Simulation summary

Calculations on MnFe2PdNi2 (space group P4/mmm, no. 123) with SevenNet-0 (machine-learned potential) yield a bulk modulus of 132 GPa.
Calculations on RuPt5 (space group Cmmm, no. 65) with MACE-MPA-0 (machine-learned potential) yield a bulk modulus of 264 GPa.
Calculations on CsTaO3 (space group Pbcm) with r2SCAN yield a bulk modulus of 22 GPa.
Calculations on ZnSc2VO6 (space group P1, no. 1) with r²SCAN+U yield a bulk modulus of 153 GPa.